DFT results

| Formula | Space group | Functional | Result |
|---|---|---|---|
| PdRu$_6$Ta$_5$ | Immm | r2SCAN meta-GGA | energy above hull (E$_{hull}$) 30 meV atom⁻¹; cohesive energy 7.20 eV atom⁻¹; DOS(E$_F$) 0.48 per eV per atom; Sommerfeld constant without mass enhancement 13.7 mJ/(mol K²); D$_{calc}$ 14.43 g/cm3; ΔH$_f$ (incl. SOC) -0.401 eV atom⁻¹ |
| SnRh | P6$_3$/mmc | r2SCAN meta-GGA | energy above hull (E$_{hull}$) 11 meV atom⁻¹; cohesive energy 4.83 eV atom⁻¹; DOS(E$_F$) 0.36 per eV per atom; Sommerfeld constant without mass enhancement 1.68 mJ/(mol K²); D$_{calc}$ 9.66 g/cm3; ΔH$_f$ (incl. SOC) -0.473 eV atom⁻¹ |
| Ag$_6$Mg | R-3m | r2SCAN meta-GGA | energy above hull (E$_{hull}$) 32 meV atom⁻¹; cohesive energy 2.75 eV atom⁻¹; DOS(E$_F$) 0.29 per eV per atom; Sommerfeld constant without mass enhancement 4.83 mJ/(mol K²); D$_{calc}$ 9.11 g/cm3 |
| In$_4$Pd$_3$Rh | P4/mmm | r2SCAN meta-GGA | energy above hull (E$_{hull}$) 13 meV atom⁻¹; cohesive energy 3.96 eV atom⁻¹; DOS(E$_F$) 0.36 per eV per atom; Sommerfeld constant without mass enhancement 6.80 mJ/(mol K²); D$_{calc}$ 10.64 g/cm3 |